Calculated properties

r²SCAN run on Au3Ge2 (P-1) finished: ρλ product along the least favorable axis = 18.6 ×10⁻¹⁶ Ω m²
r²SCAN run on LaOsRhB2 (F222) finished: ρλ product along the least favorable axis = 37.7 ×10⁻¹⁶ Ω m²
r²SCAN run on Y2RhPtSi4 (Amm2) finished: ρλ product along the least favorable axis = 38.7 ×10⁻¹⁶ Ω m²
r²SCAN run on HfAs2 (P4/nmm) finished: ρλ product along the least favorable axis = 40.0 ×10⁻¹⁶ Ω m²
r²SCAN run on Sc6Co5Zn (Immm) finished: ρλ product along the least favorable axis = 18.5 ×10⁻¹⁶ Ω m², current spin polarization = 76 %
r²SCAN run on Hf2SnSb3 (P-4m2) finished: ρλ product along the least favorable axis = 53.2 ×10⁻¹⁶ Ω m²
r2SCAN+rVV10 run on CsCuSbSe3 (P21/m) finished: ρλ product along the least favorable axis = 448 ×10⁻¹⁶ Ω m²
r²SCAN run on VMoRh6 (P-6m2) finished: ρλ product along the least favorable axis = 11.0 ×10⁻¹⁶ Ω m²
r²SCAN run on LaCrGa5 (P4/mmm) finished: ρλ product along the least favorable axis = 41.2 ×10⁻¹⁶ Ω m²
r²SCAN run on MnCo4Zn (C2/m) finished: ρλ product along the least favorable axis = 12.0 ×10⁻¹⁶ Ω m², current spin polarization = 82 %
r²SCAN run on CuInSn4 (C2/c) finished: ρλ product along the least favorable axis = 16.5 ×10⁻¹⁶ Ω m²
r²SCAN run on Ca2CuAu4Al3 (P-4m2) finished: ρλ product along the least favorable axis = 23.7 ×10⁻¹⁶ Ω m²
r²SCAN run on Hf4CuInC2 (P-6m2) finished: ρλ product along the least favorable axis = 46.9 ×10⁻¹⁶ Ω m²
r²SCAN run on GdY2Mg3ZnGa2 (Amm2) finished: ρλ product along the least favorable axis = 113 ×10⁻¹⁶ Ω m²
r²SCAN run on Ba2Zn4Ge3Bi (P-4m2) finished: ρλ product along the least favorable axis = 210 ×10⁻¹⁶ Ω m²
r²SCAN run on CaRh2Ge2 (P4/nmm) finished: ρλ product along the least favorable axis = 51.6 ×10⁻¹⁶ Ω m²
r²SCAN run on SrCaY2In4 (R-3m) finished: ρλ product along the least favorable axis = 16.6 ×10⁻¹⁶ Ω m²
r²SCAN run on Y3Cu4P4O2 (I4/mmm) finished: ρλ product along the least favorable axis = 353 ×10⁻¹⁶ Ω m²
r²SCAN run on Y8PtCu2 (C2/m) finished: ρλ product along the least favorable axis = 37.6 ×10⁻¹⁶ Ω m², current spin polarization = 23 %
r²SCAN run on HfNbMn2 (P4/mmm) finished: ρλ product along the least favorable axis = 33.5 ×10⁻¹⁶ Ω m²
r²SCAN run on LaPd8In2 (C2/m) finished: ρλ product along the least favorable axis = 21.9 ×10⁻¹⁶ Ω m²
r²SCAN run on MgZr6Bi (Amm2) finished: ρλ product along the least favorable axis = 36.3 ×10⁻¹⁶ Ω m²
r²SCAN run on SrCuMnSe3 (Cmcm) finished: ρλ product along the least favorable axis = 50.6 ×10⁻¹⁶ Ω m², current spin polarization = 94 %
r²SCAN run on EuTeO4 (P2) finished: ρλ product along the least favorable axis = 464 ×10⁻¹⁶ Ω m², current spin polarization = 100 %